Computed values

At the r²SCAN+D3(BJ) level, a 2D sheet of tetragonal bismuth oxybromide (layer count 3) shows an energy of cleavage of 0.33 J m-2.

At the rVV10 level, a 2D sheet of rhombohedral AsP (R-3m) (layer count 2) shows an energy of cleavage of 0.47 J m-2.

According to HSE06+D3, a 2D sheet of triclinic Bi3Sb3S2Te7 (P1) (layer count 2) has an energy of cleavage of 0.24 J m-2.

According to r²SCAN+D3(BJ), a 2D sheet of tetragonal TiBi (P4/nmm) (layer count 2) has an energy of cleavage of 0.57 J m-2.